monoclinic As2Ca3PS3Y3 (space group #8) by r2SCAN+rVV10 -> volume 23.7 Å³ per atom